Zr2PdCu3Al2 (P3m1) by EAM (force field) -> cell volume V 131.8 Å³, number of formula units Z 1
LaPtAuIn (R3m, rhombohedral) by AM05 -> cell volume V (hexagonal axes) 268.5 Å³, number of atoms in the cell 12
In2YAl3N6 (Cm) by SevenNet-0 (machine-learned potential) -> cell volume V 324.9 Å³, number of formula units Z 2
LaPt2B2C (I4/mmm) by DFT-r2SCAN -> cell volume V (12 atoms) 162.0 Å³